SnCdS$_{2}$ (P4/mmm) was studied in DFT-PBEsol, where its unit-cell volume equals 85.72 Å³ and its number of atoms in the cell equals 4.